Calculated properties

[DFT-LDA] Hf2PtSe4S2 [Cm]: conventional cell volume (Z = 2) = 388.8 Å³, volume per atom = 21.60 Å³
[r2SCAN meta-GGA] trigonal TaSi3C4 [No. 156]: conventional cell volume = 90.36 Å³, number of formula units Z = 1
[r2SCAN meta-GGA] orthorhombic MgCuAl [No. 63]: conventional cell volume = 194.8 Å³, number of atoms in the cell = 12
[OFR2] rhombohedral CaCu2In [No. 166]: conventional cell volume (hexagonal axes, Z = 3) = 246.7 Å³, volume per atom = 20.56 Å³